CsNbWO<sub>6</sub> (Cc) by r2SCAN => enthalpy of formation -2.65 eV/atom
ThBi2 (P4/nmm) by r2SCAN => enthalpy of formation -0.68 eV/atom
Ba<sub>3</sub>CdHf<sub>4</sub>O<sub>12</sub> (I4/mmm) by HSE06 => enthalpy of formation -3.19 eV/atom
RbAuCl<sub>3</sub> (C2/m), NM calculation by r²SCAN+rVV10 => enthalpy of formation -1.26 eV/atom